With MACE-MPA-0 (machine-learned potential), we obtain for Ag2InGaS4 [I-4] a volume of the conventional unit cell of 380.3 Å³, a number of formula units Z of 2 and a volume per atom of 23.77 Å³. Calculations on Rh2Se3 [Pbcn] with r2SCAN yield a volume of the conventional unit cell (20 atoms) of 366.6 Å³. With PET-OMAD-S (machine-learned potential), we obtain for RbLiSO [P3m1] a volume of the conventional unit cell (8 atoms) of 176.1 Å³ and a volume per atom of 22.01 Å³. Calculations on Cu2IrGa [Fm-3m] with LDA yield a volume of the conventional unit cell (16 atoms) of 199.6 Å³ and a volume per atom of 12.47 Å³. Calculations on CsRb2BN2 [P6_3/mmc] with r2SCAN+rVV10 yield a volume of the conventional unit cell (Z = 2) of 298.8 Å³. With r2SCAN+U, we obtain for MnGeF6 [P21/c] a volume of the conventional unit cell of 210.2 Å³ and a number of atoms in the cell of 16. Calculations on Y2PdGa2 [C2/m] with r2SCAN yield a volume of the conventional unit cell (20 atoms) of 428.8 Å³. With r2SCAN, we obtain for Fe2InO4 [P2/c] a volume of the conventional unit cell of 165.1 Å³ and a number of atoms in the cell of 14. With r2SCAN+rVV10, we obtain for V2MoSe6 [C2/m] a volume of the conventional unit cell of 370.8 Å³ and a number of formula units Z of 2. Calculations on Cr3Ir13 [Amm2] with HSE06 yield a volume of the conventional unit cell of 445.2 Å³ and a number of formula units Z of 2. Calculations on YGaInN3 [Cm] with MACE-MPA-0+D3(BJ) (machine-learned potential) yield a volume of the conventional unit cell (24 atoms) of 354.2 Å³ and a volume per atom of 14.76 Å³. Calculations on In2Ga2As3Sb [Cm] with PET-OMAD-S (machine-learned potential) yield a volume of the conventional unit cell (16 atoms) of 428.2 Å³. With r2SCAN, we obtain for fcc nickel a volume of the conventional unit cell of 42.09 Å³ and a number of atoms in the cell of 4. With MACE-MPA-0 (machine-learned potential), we obtain for Zr6OsNi [I4/mmm] a volume of the conventional unit cell of 322.4 Å³ and a number of formula units Z of 2. Calculations on Lu4Sn3O12 [P-1] with r2SCAN yield a volume of the conventional unit cell (Z = 1) of 239.6 Å³. Calculations on fcc gold with PBEsol yield a volume of the conventional unit cell (4 atoms) of 68.01 Å³ and a volume per atom of 17.00 Å³. With r2SCAN, we obtain for Hf3Ni2IrCu3Al3 [Imm2] a volume of the conventional unit cell of 348.8 Å³ and a number of formula units Z of 2. Calculations on FeRh2 [Cmmm] with r2SCAN yield a volume of the conventional unit cell of 160.7 Å³ and a number of atoms in the cell of 12. Calculations on PbHg2I6 [C2/c] with r2SCAN+rVV10 yield a volume of the conventional unit cell (Z = 4) of 1489 Å³ and a volume per atom of 41.35 Å³. Calculations on MgCdPbZnSe4 [I-4] with PET-OMAD-S (machine-learned potential) yield a volume of the conventional unit cell of 452.5 Å³ and a number of formula units Z of 2. With r2SCAN+rVV10, we obtain for Na2MgSnS4 [P2/m] a volume of the conventional unit cell of 159.8 Å³ and a number of atoms in the cell of 8. With r2SCAN+D3(BJ), we obtain for Zn6P3BrCl2 [P31m] a volume of the conventional unit cell (Z = 1) of 269.0 Å³. With PET-MAD-S 1.6 (machine-learned potential), we obtain for Sb2GeS [I-42d] a volume of the conventional unit cell of 482.0 Å³ and a number of formula units Z of 4. With SevenNet-l3i5 (machine-learned potential), we obtain for Mo3PdSe8 [R-3] a volume of the conventional unit cell (hexagonal axes, Z = 3) of 727.9 Å³.